DFT results

* SrGe6N8 (Imm2): r2SCAN magnetic moment 0.00 μB per formula unit
* IrCoGa2 (P4/mmm): r2SCAN+rVV10 (remark: other calculations of this phase find no net moment) net moment 0.57 μB/formula unit
* RbNpS2 (R-3m): r2SCAN+rVV10 magnetic moment per formula unit 4.0 μB
* I-copper tungsten selenide: r2SCAN+rVV10 magnetic moment 0.00 μB/formula unit